Q: What does LDA give for Br3 H2 (Fdd2, No. 43)?
A: The volume of the unit cell is 820.7 Å³ and the number of atoms in the cell is 40.

Task: estimate the r²SCAN result for Nb1 Zr2 (C2/m, No. 12).
Answer: conventional cell volume (Z = 4) 256.7 Å³

Q: What does HSE06 give for Hf1 In3 (Fmmm, No. 69)?
A: The cell volume (Z = 4) is 354.3 Å³.

Task: estimate the PBE result for Fe1 Si2 Tm1 (Immm, No. 71).
Answer: volume of the conventional unit cell (Z = 12) 742.6 Å³

Q: What does SevenNet-l3i5 (machine-learned potential) give for Ge2 Hf1 O8 Sn1 (P2, No. 3)?
A: The unit cell volume is 131.9 Å³ and the number of atoms in the cell is 12.

Q: What does r²SCAN give for Ge2 Ni6 Y3 (Im-3m, No. 229)?
A: The cell volume V (44 atoms) is 683.8 Å³.

Q: What does r²SCAN give for Ag2Cu2PI (P4mm)?
A: The conventional cell volume (6 atoms) is 129.3 Å³.

Q: What does PBEsol give for LaPb3 (Pm-3m)?
A: The unit cell volume is 116.2 Å³ and the number of formula units Z is 1.

Task: estimate the TPSS result for Pb1 Se4 Sn3 (Pm-3m, No. 221).
Answer: unit cell volume 224.4 Å³, number of formula units Z 1 and volume per atom 28.05 Å³

Task: estimate the PBEsol result for Hg4 Mg3 Se2 Te5 (R3m, No. 160).
Answer: cell volume V (hexagonal axes) 1349 Å³ and number of formula units Z 3

Q: What does r²SCAN give for Ag5 Pd3 (Amm2, No. 38)?
A: The cell volume V is 261.4 Å³, the number of atoms in the cell is 16 and the volume per atom is 16.34 Å³.

Q: What does PW91 give for Li2 Mg1 (Cmcm, No. 63)?
A: The cell volume V (Z = 4) is 246.6 Å³.

Task: estimate the r²SCAN result for N12 Na3 Ta7 (C2/m, No. 12).
Answer: cell volume V 526.7 Å³ and number of atoms in the cell 44

Task: estimate the r2SCAN+rVV10 result for P1 S3 Tl3 (R3m, No. 160).
Answer: unit cell volume (hexagonal axes) 537.6 Å³ and number of formula units Z 3

Task: estimate the SevenNet-l3i5 (machine-learned potential) result for Ge1 Mg2 O6 Si1 (Cc, No. 9).
Answer: volume of the unit cell (40 atoms) 469.9 Å³ and volume per atom 11.75 Å³

Q: What does r²SCAN give for Al3 Ge4 Sm2 (Cmce, No. 64)?
A: The unit-cell volume is 709.6 Å³ and the number of formula units Z is 4.

Task: estimate the r²SCAN result for B1 Pt8 Y2 (Amm2, No. 38).
Answer: cell volume 377.1 Å³ and number of formula units Z 2

Task: estimate the MACE-MPA-0 (machine-learned potential) result for Ag2 Au2 Sb1 Sn1 (Pmm2, No. 25).
Answer: cell volume 283.7 Å³ and number of formula units Z 2

Task: estimate the vdW-DF2 result for Au7 Ir1 (Fm-3m, No. 225).
Answer: unit cell volume 641.2 Å³ and number of atoms in the cell 32

Task: estimate the PBEsol result for Ga1 In3 P1 Sb3 (Pm, No. 6).
Answer: unit-cell volume 244.2 Å³, number of formula units Z 1 and volume per atom 30.53 Å³

Q: What does PBEsol give for Ge1 Sc2 Se1 Te3 (Imm2, No. 44)?
A: The unit-cell volume is 371.7 Å³ and the number of formula units Z is 2.

Q: What does PET-OMat-S+D3(BJ) (machine-learned potential) give for CuPt-ordered InAlP2 (R3m, No. 160)?
A: The conventional cell volume (hexagonal axes) is 273.1 Å³ and the number of formula units Z is 3.

Task: estimate the PBE result for Ag1 Tc1 Ti2 (P4/mmm, No. 123).
Answer: volume of the conventional unit cell (4 atoms) 65.08 Å³ and volume per atom 16.27 Å³

Q: What does r²SCAN give for Mg2B2O5 (P-1)?
A: The volume of the unit cell (Z = 2) is 169.7 Å³.

Q: What does r2SCAN+rVV10 give for Ba2 O9 P2 Te1 (P-1, No. 2)?
A: The unit cell volume (Z = 2) is 421.4 Å³ and the volume per atom is 15.05 Å³.

Q: What does LDA+SOC give for Cu1 H6 Ir1 K2 (P-3m1, No. 164)?
A: The volume of the conventional unit cell is 128.4 Å³ and the number of formula units Z is 1.

Q: What does r²SCAN give for Ag7Mg(P2O7)4 (C2)?
A: The unit cell volume is 1084 Å³ and the number of atoms in the cell is 88.

Q: What does r2SCAN+rVV10 give for Cl6 Ir1 Na1 (C2/c, No. 15)?
A: The unit cell volume (Z = 4) is 744.3 Å³.

Q: What does r²SCAN give for Ni7 Ta1 (P-6m2, No. 187)?
A: The cell volume V is 90.09 Å³ and the number of atoms in the cell is 8.

Q: What does PET-OMat-S (machine-learned potential) give for Ge2 Mn1 V1 Zr2 (P-4m2, No. 115)?
A: The cell volume (Z = 1) is 99.46 Å³ and the volume per atom is 16.58 Å³.

Q: What does r2SCAN+rVV10 give for Li7 Sb1 Te2 (Cmcm, No. 63)?
A: The unit cell volume is 824.4 Å³ and the number of formula units Z is 4.

Task: estimate the Tersoff (force field) result for C1 Si3 (P-4m2, No. 115) (remark: doubtful: it relaxed to a cell whose proportions differ from the given one's by over 8%).
Answer: volume of the unit cell 56.83 Å³ and number of atoms in the cell 4